| compound | symmetry | functional | result |
|---|---|---|---|
| sodium cyanamide | R-3m, rhombohedral | r²SCAN | unit cell volume (hexagonal axes) 232.9 Å³; number of atoms in the cell 15 |
| ScRh2In | P4/mmm, tetragonal | r²SCAN | unit cell volume (Z = 1) 65.80 Å³ |
| PdTaF6 | C2/m, monoclinic | r2SCAN+rVV10 | unit cell volume 232.3 Å³; number of formula units Z 2 |
| Sr2Pt2Si5Ge | Amm2, orthorhombic | HSE | unit cell volume 374.4 Å³; number of formula units Z 2 |